r²SCAN predicts that Ca$_{6}$AuSiN$_{2}$ in #225 has a volume of the conventional unit cell (Z = 4) of 883.3 Å³.
r²SCAN predicts that ordered Cd$_{0.5}$Zn$_{0.5}$Se$_{0.75}$Te$_{0.25}$ in #6 has a cell volume of 217.4 Å³, a number of atoms in the cell of 8 and a volume per atom of 27.17 Å³.
PBE predicts that LuNi$_{2}$B$_{2}$C (lutetium nickel borocarbide) in #139 has a unit-cell volume (12 atoms) of 127.3 Å³ and a volume per atom of 10.61 Å³.
r2SCAN+rVV10 gives K$_{2}$Ag$_{2}$SnSe$_{4}$ in #13 a volume of the unit cell (Z = 2) of 494.5 Å³.